With r2SCAN+U, we obtain for CuMg₃O₄ [I4/mmm] a largest local moment of 0.63 μ_B, a μ0M of 0.00 T and a lowest energy among non-FM spin configurations, referenced to FM of -122 meV per magnetic atom.